{"compound": "ScPd₂Ag", "space_group": "P4/mmm", "method": "hybrid DFT (HSE06)", "unit-cell volume [Å³]": 65.42, "number of formula units Z": 1}
{"compound": "HfRhCuSn", "space_group": "F-43m", "method": "r2SCAN-L", "unit-cell volume [Å³]": 266.9, "number of atoms in the cell": 16}
{"compound": "Ni₃Ga₃Ge₄", "space_group": "Im-3m", "method": "DFT (r2SCAN)", "unit-cell volume (40 atoms) [Å³]": 595.6}
{"compound": "Al5NPSb3", "space_group": "Cm", "method": "DFT-PBEsol", "unit-cell volume (Z = 2) [Å³]": 443.8, "volume per atom [Å³]": 22.19}
{"compound": "BaCa₂Zn₂MgCd", "space_group": "R3m", "method": "SG4", "unit-cell volume (hexagonal axes, 21 atoms) [Å³]": 624.6}
{"compound": "RbLaCuO₃", "space_group": "C2/m", "method": "r2SCAN+U", "unit-cell volume (24 atoms) [Å³]": 392.4}
{"compound": "Tl4RhRu3O14", "space_group": "R-3m", "method": "DFT (r2SCAN)", "unit-cell volume (hexagonal axes, Z = 3) [Å³]": 797.3}
{"compound": "Cs3Li2MgPSeS", "space_group": "P4/nmm", "method": "rev-vdW-DF2", "unit-cell volume [Å³]": 493.2, "number of atoms in the cell": 18, "volume per atom [Å³]": 27.40}